Simulation summary

| crystal | symmetry | functional | computed VBM–CBM gap [eV] | measured |
|---|---|---|---|---|
| triclinic barium magnesium cobalt fluoride (BaMgCo2F8) | P-1, No. 2 | r2SCAN+U | 3.86 | - |
| monoclinic Bi2S2Se | C2/m, No. 12 | rVV10 | 0.55 | - |
| Ba4O3 | R-3m | DFT (r2SCAN) | 0.00 | - |
| triclinic Na2LiIBr6 | P1, No. 1 | hybrid DFT (HSE06) | 2.38 | - |
| hexagonal strontium titanium oxide (SrTiO3) | P63/mmc, No. 194 | hybrid DFT (HSE06) | 3.33 | SrTiO3 (Pm-3m): band gap 3.2 eV (298 K) |
| rhombohedral K2Sn2O3 | - | hybrid DFT (HSE06) | 1.64 | - |
| LuB6O9(OH)3 | R3c | hybrid DFT (HSE06) | 7.92 | - |
| monoclinic palladium platinum telluride (PdPt2Te4) | C2/m, No. 12 | DFT (r2SCAN) | 0.00 | - |